DFT results

| compound | space group | functional | result |
|---|---|---|---|
| monoclinic Y₃NiPt₂ | P2₁/m, monoclinic | r²SCAN | 44 component of the elastic stiffness tensor in Voigt notation 36.4 GPa; 55 component of the elastic stiffness tensor in Voigt notation 31.1 GPa; 66 component of the elastic stiffness tensor in Voigt notation 44.2 GPa; 15 component of the elastic stiffness tensor in Voigt notation -2.2 GPa; 25 component of the elastic stiffness tensor in Voigt notation 0.6 GPa; 35 component of the elastic stiffness tensor in Voigt notation 4.6 GPa |
| tetragonal SrIrPdSn₂ | P4/nmm, tetragonal | r²SCAN | 11 component of the elastic stiffness tensor in Voigt notation 146 GPa; 12 component of the elastic stiffness tensor in Voigt notation 60.3 GPa; 13 component of the elastic stiffness tensor in Voigt notation 75.4 GPa; 33 component of the elastic stiffness tensor in Voigt notation 138 GPa; 44 component of the elastic stiffness tensor in Voigt notation 38.3 GPa; 66 component of the elastic stiffness tensor in Voigt notation 47.0 GPa |
| CaCr4(PO4)4 | P1 | r²SCAN+U | 45 component of the elastic stiffness tensor in Voigt notation -0.4 GPa; 46 component of the elastic stiffness tensor in Voigt notation -8.6 GPa; 56 component of the elastic stiffness tensor in Voigt notation 7.1 GPa |
| TiPd4Zn2Ga | P4/mmm | r²SCAN | 11 component of the elastic stiffness tensor in Voigt notation 262 GPa; 12 component of the elastic stiffness tensor in Voigt notation 83.4 GPa; 13 component of the elastic stiffness tensor in Voigt notation 145 GPa; 33 component of the elastic stiffness tensor in Voigt notation 217 GPa; 44 component of the elastic stiffness tensor in Voigt notation 68.7 GPa; 66 component of the elastic stiffness tensor in Voigt notation 8.6 GPa |